Calculated properties

RuNi4Al5 (P4/mmm, No. 123) / MACE-MPA-0 (machine-learned potential) / cell volume 123.9 Å³ / number of formula units Z 1
WMo2 (I4/mmm) / PET-MAD-S 1.6 (machine-learned potential) / volume of the conventional unit cell (6 atoms) 95.26 Å³ / volume per atom 15.88 Å³
Ta3NbGe4 (Pmmm) / GGA-PBE / cell volume 145.5 Å³ / number of formula units Z 1
ZrHg3 (Pm-3m, No. 221) / MACE-MPA-0 (machine-learned potential) / unit cell volume (4 atoms) 88.44 Å³
Ni2Ir3Zn3 (P4/mmm) / r2SCAN meta-GGA / unit cell volume 204.5 Å³ / number of atoms in the cell 16
Cs2SrCaI2Br4 (I4/mmm) / vdW-DF-cx / unit-cell volume (20 atoms) 816.5 Å³ / volume per atom 40.82 Å³
LuReNiAl (F-43m) / GGA-PBEsol / volume of the unit cell (Z = 4) 246.6 Å³
ilmenite-type NaBiO3 / r2SCAN meta-GGA / unit-cell volume (hexagonal axes, 30 atoms) 429.6 Å³
CdSiBr6 (R-3, No. 148) / BEEF-vdW / unit-cell volume (hexagonal axes, Z = 3) 700.1 Å³
skutterudite CoSb3 / MACE-MPA-0 (machine-learned potential) / volume of the conventional unit cell (32 atoms) 760.2 Å³
Nd4InSbS9 (P43212, No. 96) / GGA-PBEsol / conventional cell volume (120 atoms) 2788 Å³ / volume per atom 23.23 Å³
RuPdNiSi6 (P3m1, No. 156) / GGA-PBE / volume of the unit cell (Z = 1) 134.4 Å³